First-principles data

We ran r²SCAN on Ti4InC2Sb (P-6m2) and found that its maximum ρλ over the transport axes is 66.4 ×10⁻¹⁶ Ω m².
When Zr$_{4}$MgSc$_{2}$ (Cmmm) is calculated with r²SCAN, the maximum ρλ over the transport axes is 33.6 ×10⁻¹⁶ Ω m² and the degree of transport spin polarisation is -8 %.
When Pd$_{4}$Te$_{3}$Se$_{2}$ (C2/m) is calculated with r²SCAN, the maximum ρλ over the transport axes is 35.3 ×10⁻¹⁶ Ω m².
We ran r²SCAN on MnZr$_{6}$As$_{2}$ (P$\bar{6}$2m) and found that its maximum ρλ over the transport axes is 47.1 ×10⁻¹⁶ Ω m².
We ran r2SCAN+rVV10 on Zn$_{2}$AgTe$_{3}$ (Cc) and found that its maximum ρλ over the transport axes is 37.8 ×10⁻¹⁶ Ω m².
When Y2Ag3Ga (Pmm2) is calculated with r²SCAN, the maximum ρλ over the transport axes is 23.0 ×10⁻¹⁶ Ω m².
When Sn$_{2}$Ta$_{5}$Ti (P$\bar{4}$m2) is calculated with r²SCAN, the maximum ρλ over the transport axes is 16.5 ×10⁻¹⁶ Ω m².
We ran r²SCAN on GdLaS$_{2}$ (R$\bar{3}$m) and found that its maximum ρλ over the transport axes is 15.1 ×10⁻¹⁶ Ω m².
We ran r²SCAN on Zn$_{5}$AuZr$_{4}$ (C2/m) and found that its maximum ρλ over the transport axes is 33.5 ×10⁻¹⁶ Ω m².
We ran r²SCAN on Sn$_{4}$Ga$_{2}$Ba (Cmmm) and found that its maximum ρλ over the transport axes is 30.6 ×10⁻¹⁶ Ω m².
We ran r²SCAN on InAg$_{2}$MgBa (I$\bar{4}$m2) and found that its maximum ρλ over the transport axes is 25.9 ×10⁻¹⁶ Ω m².
When Hf2Co17 (R-3m) is calculated with r²SCAN, the maximum ρλ over the transport axes is 17.0 ×10⁻¹⁶ Ω m² and the degree of transport spin polarisation is 69 %.